| Crystal | Space group | Method | Result |
|---|---|---|---|
| MgMnScO$_{4}$ | C2/c | r2SCAN+U | unit cell volume (Z = 4) 318.9 Å³ |
| ordered In$_{0.6}$Al$_{0.4}$P$_{0.4}$Sb$_{0.6}$ | R3m | DFT-LDA | unit cell volume (hexagonal axes, 30 atoms) 837.8 Å³ |
| Al$_{2}$Ge$_{2}$O$_{7}$ | C2/c | DFT (PBEsol) | unit cell volume (Z = 4) 508.0 Å³; volume per atom 11.55 Å³ |
| AgCu$_{3}$Au$_{4}$Sn$_{4}$ | C2/m | r2SCAN meta-GGA | unit cell volume 449.0 Å³; number of formula units Z 2 |
| YAg$_{2}$Si$_{2}$ | I4/mmm | BEEF-vdW | unit cell volume (10 atoms) 188.0 Å³ |
| ordered W$_{0.5}$Mo$_{0.5}$SeTe | P-6m2 | DFT-LDA | unit cell volume 128.7 Å³; number of atoms in the cell 6 |
| ordered MgAl$_{0.5}$Ga$_{0.5}$AsO | Pc | r2SCAN meta-GGA | unit cell volume 267.9 Å³; number of atoms in the cell 16; volume per atom 16.75 Å³ |
| LaAlSi$_{2}$ | P-3m1 | DFT (PBEsol) | unit cell volume 168.6 Å³; number of atoms in the cell 8 |
| ordered In$_{0.5}$Al$_{0.5}$N | R-3m | PET-MAD-S 1.6+D3(BJ) (machine-learned potential) | unit cell volume (hexagonal axes) 123.1 Å³; number of atoms in the cell 12; volume per atom 10.26 Å³ |
| TiPd$_{2}$Zn | P4/mmm | DFT (PBE) | unit cell volume 61.09 Å³; number of formula units Z 1 |
| InTaO$_{3}$ | C2/m | r2SCAN+rVV10 | unit cell volume (Z = 8) 653.2 Å³ |
| AlB3NP3 | Pm | r2SCAN meta-GGA | unit cell volume (Z = 1) 95.40 Å³ |
| BaMn$_{2}$O$_{3}$ | Immm | r2SCAN+U | unit cell volume 170.4 Å³; number of atoms in the cell 12 |
| Ba$_{4}$Al$_{5}$SiAsO$_{12}$ | I-4 | r2SCAN meta-GGA | unit cell volume (Z = 2) 857.4 Å³ |
| HfTaIr$_{4}$Zn$_{2}$ | P4/mmm | r2SCAN meta-GGA | unit cell volume 121.3 Å³; number of formula units Z 1 |
| InGaAlAs$_{3}$ | P3m1 | DFT (PBE) | unit cell volume (Z = 1) 153.4 Å³ |